Computed values

Calculations on Zn5S3Se2 (R3m) with PET-OMat-S (machine-learned potential) yield a unit cell volume (hexagonal axes) of 646.1 Å³, a number of formula units Z of 3 and a volume per atom of 21.54 Å³. With HSE06, we obtain for CaSnO<sub>3</sub> (I4/mcm, tetragonal) a unit cell volume of 249.8 Å³ and a number of formula units Z of 4.